{"formula": "Li7O16W5", "sg": "P1", "xc": "derived from displacements and Berry phases for the dielectric response (r2SCAN+U+rVV10)", "frequency of the softest polar mode [cm-1]": 45}